{"formula": "Sr3Rh2Sn4", "sg": "C2/m", "xc": "DFT-r2SCAN", "permittivity at 633 nm (ε1)": 0.67, "permittivity at 633 nm (ε2)": 15}
{"formula": "K2NaMnF6", "sg": "I4/mmm", "xc": "r²SCAN+U", "field gradient Vzz (K) [×10²¹ V/m²]": 0.69, "field gradient's asymmetry (K)": 0.00, "quadrupole coupling size (K) [MHz]": 1.00, "highest NQR line (K) [MHz]": 0.501, "field gradient Vzz (Na) [×10²¹ V/m²]": -0.61, "field gradient's asymmetry (Na)": 0.00}
{"formula": "Y2OSe2", "sg": "Pnma", "xc": "DFT-r2SCAN", "mean electron mass [m_e]": 0.52}
{"formula": "Na2Rh2SnO6", "sg": "C2/m", "xc": "DFT-r2SCAN", "calculated band gap [eV]": 2.1}